Simulation summary

When I-43d Sc4C3(100) on Fm-3m LiCl(100) is calculated with r²SCAN+rVV10 with HSE06 band edges, the hole barrier from the film into the substrate is 4.92 eV and the electron barrier from the substrate into the film is -2.01 eV.
We ran r²SCAN on the (1 1 0) surface of tetragonal WVTa (space group #129) and found that its workfunction is 4.82 eV.
When orthorhombic Rh4Sr3Ge4 (space group #71) is calculated with r²SCAN, the average volume of strontium atoms by Bader partitioning is 18.2 Å3, the average volume of rhodium atoms by Bader partitioning is 23.2 Å3 and the average volume of germanium atoms by Bader partitioning is 20.8 Å3.
We ran PET-OMat-S (machine-learned potential) on monoclinic Ga2Si2O7 (space group #12) (under uniaxial strain of -1.2% in the [001] direction) and found that its E_strained − E_unstrained is 1.097 meV per atom and its uniaxial stress (tension positive) is -2.676 GPa.
We ran r²SCAN+rVV10 on rhombohedral Zn2Ba2I (space group #166) and found that its CIE 1976 lightness is 71, its redness (a*) is -4, its color parameter b* is 27 and its chroma C* is 27.
We ran r²SCAN shifted to the HSE06 gap on AgV2AsO8 (space group P-3m1) and found that its direct-transition absorption onset at α = 1 × 10⁴ cm⁻¹ is 3.66 eV, its computed excess of the optical onset over the energy gap is 0.19 eV, its direct-transition absorption onset at α = 10 × 10⁴ cm⁻¹ is 4.16 eV, its coefficient of direct absorption for 589 nm light is 0.00 per μm and its limiting efficiency of a 0.5-micrometre-thick solar cell based on the direct absorption spectrum is 0.7 %.
We ran r²SCAN + spin-orbit coupling on hole carriers in orthorhombic Bi2OSe2 (space group #36) (remark: The undoped crystal's own electrons and holes change the coefficient by 10 μV/K or more up to 10¹⁸ per cm³ at 600 K and up to 10¹⁹ at 900 K, and the second set's often at heavier doping and lower temperature too. Those values, of which some even have their sign reversed, hang on the gap, and on giving electrons and holes the same relaxation time. r2SCAN usually makes a gap too narrow. HSE06 gives these bands a gap of 0.79 eV) and found that its maximum power factor divided by relaxation time at 300 K with a Seebeck coefficient magnitude of at least 100 μV/K is 6.1 ×10¹⁰ W/(m K² s).
We ran r²SCAN on triclinic Ru2Zn3La4Sr6O20 (space group #1) and found that its electron effective mass along [1−10] is 4.9 mₑ.
We ran r²SCAN on orthorhombic Zr2LiN3 (space group #71) and found that its E_f is -1.70 eV per atom.
When a random mixed crystal of Co2Mn0.5Nb0.5Ga (space group #225) is calculated with r²SCAN, the average Co–Mn bond length is 2.51 angstrom and the average Co–Nb bond length is 2.52 angstrom.
We ran r²SCAN on tetragonal Al3PdLa (space group #119) and found that its electronic DOS at the Fermi energy is 0.44 per eV per atom.
When rhombohedral SnNaS2 (space group #166) is calculated with the RPA on the volume (on PBEsol's orbitals), the equilibrium volume V_0 within the random phase approximation (RPA) is 21.70 Å^3/atom.
When the Ti_Rh defect in CsCl-type InRh (1-in-16 replacement) is calculated with r²SCAN, the density of states N(E) averaged over approximately E_F ± 0.4 eV is 0.455 states/eV per atom, the spin polarization near the Fermi level is 13.34 %, the net magnetic moment of the simulation cell (spin only) is 2.623 μ_B and the maximum local spin moment is 1.408 μ_B.
When the N_i defect in triclinic TiCa4N4 (space group #2) (in the growth regime where the defect forms most readily) is calculated with r²SCAN with HSE06 band edges, the defect formation energy of the -3 charge state for E_F at the valence band edge is 8.41 eV.
We ran r²SCAN on Ti2CrNi9 (space group P4/mmm) and found that its CIE 1976 lightness is 85, its redness (a*) is 2, its color parameter b* is -2 and its chroma C* is 2.
When cubic Fr2AgCmCl6 (space group #225) is calculated with r²SCAN+rVV10, the total magnetic moment is 7 μB per formula unit and the magnetization is 0.26 T.
We ran r²SCAN + spin-orbit coupling on monoclinic CuLa2S4 (space group #14) and found that its intrinsic electrical conductivity in the most conductive direction divided by the relaxation time at 900 K is 0.00016 ×10¹⁸ per Ω m s, its second-largest eigenvalue of the σ/τ tensor at zero doping and 900 K is 0.00012 ×10¹⁸ per Ω m s and its undoped σ/τ along the least conducting axis at 900 K is 5.2e-05 ×10¹⁸ per Ω m s.
When the (1 1 1) surface of face-centered cubic Au is calculated with r²SCAN, the workfunction is 5.21 eV. Measurements on it find a work function of 5.3 eV (single crystal, (111) face).
We ran r²SCAN on orthorhombic Rh6MoMg5 (space group #71) and found that its absorptive part ε_2 of the interband dielectric function averaged from 800 to 2500 nm is 37.
We ran r²SCAN+rVV10 on orthorhombic AgC6F5 (space group #63) (remark: without LO-TO splitting) and found that its top zone-centre optical mode is 1644 1/cm.
We ran r²SCAN on tetragonal CdRbPO4 (space group #82) (remark: doubtful) and found that its hole effective mass (harmonic mean over directions) is 5.674 mₑ.
When Pmn21 Cu2HgSiSe4(110) on P63/mmc Zr2N2S(0001) is calculated with r²SCAN+rVV10, the work of separation per unit area is 0.44 J/m^2, the shortest interatomic distance across the interface is 1.95 angstrom and the interface dipole is 0.16 eV.
When W5Mo (space group Cmmm) is calculated with r²SCAN, the absorptive part ε_2 of the interband dielectric function averaged from 800 to 2500 nm is 23.
When CaPdF6 (01-12) [R-3] grown on AlGaN2 (100) [Pmc2_1] [wurtzite (11-20)] is calculated with r²SCAN+rVV10 with HSE06 band edges, the hole barrier from the film into the substrate is -2.53 eV and the electron barrier from the substrate into the film is -2.48 eV.